{"compound": "AlGaN (56.25% Al)/aluminum nitride (substrate: AlN(0001))", "method": "HSE06+SOC", "conduction-band edge of AlN above that of Al₀.₅₆₂₅Ga₀.₄₃₇₅N [eV]": 0.736, "calculated energy gap of Al₀.₅₆₂₅Ga₀.₄₃₇₅N [eV]": 4.539, "calculated energy gap of AlN [eV]": 5.636}
{"compound": "Cu as an interstitial at the interface of Si0.5Ge0.5 on Si(110)", "system": "1.19×10¹⁴ per cm²", "method": "HSE06", "remark": "the alloy is an ordered stand-in", "energy change on moving from the main interface site to an interstitial site in the bulk of silicon [eV]": -0.02, "energy of an interstitial at the interface relative to the main interface site [eV]": 0.00, "energy of an interstitial in bulk Si₀.₅Ge₀.₅ relative to the main interface site [eV]": 0.14}